formula, space group, functional, theoretical smallest direct gap [eV], theoretical band gap with SOC [eV], theoretical SOC-corrected minimum direct gap [eV]
Fr2NaScF6, Fm-3m, HSE06 hybrid DFT, 8.76, 8.14, 8.14